Compound; Space group; Case; Theory; Remark; Energy of formation [eV]
ordered Si₀.₅Ge₂.₅N₄; Pm; Si_Ge⁰ (site 2 of 5), 28-atom cell, from the pure elements; SCAN; doubtful: it includes the strain energy of another functional's geometry; -2.70
GeIn₂Te₄; -; Ge_In⁰ in a sheet, 28-atom cell, from the pure elements; PET-OMAD-S (machine-learned potential); -; 0.55
S₂Se₂VW; P3m1; Se_W⁰, 24-atom cell, from the pure elements; PBE+D3(BJ); -; 5.39
SiGe; P63mc; neutral Si vacancy (site 1 of 2), 32-atom cell, Ge-rich; GGA-PBEsol; doubtful; 2.18
ordered WSe₀.₅Te₁.₅; P3m1; Te_Se⁰, 24-atom cell, from the pure elements; PET-OMat-S (machine-learned potential); doubtful: it includes the strain energy of another functional's geometry; 0.66
As₂BaPd₂; P2/m; Vac_As⁰, 30-atom cell, from the pure elements; GGA-PBEsol; -; 1.69
hexagonal CW; -; Vac_W⁰, 36-atom cell, C-rich; SCAN; doubtful: it includes the strain energy of another functional's geometry; 6.34
BiF₂N₂Sb; C2/c; Bi_Sb⁰, 24-atom cell, from the pure elements; DFT-LDA; doubtful: it includes the strain energy of another functional's geometry; 1.68
BrPZn₂; R3m; P_Br⁰, 28-atom cell, from the pure elements; PET-OMat-S (machine-learned potential); -; 1.71
AlCNbTi; P-6m2; C_Al⁰ (next to 6 Al and 6 Ti), under +0.5% of biaxial strain in the (0001) plane, 32-atom cell, from the pure elements; PET-MAD-S 1.6 (machine-learned potential); -; 3.43
HfTaSi2; R-3m; neutral Si vacancy, 28-atom cell, from the pure elements; PET-OMat-S (machine-learned potential); -; 1.87
Al4PAs2Sb; P-42m; neutral As-on-Sb antisite, 64-atom cell, from the pure elements; GGA-PBEsol; doubtful: it includes the strain energy of another functional's geometry; -0.91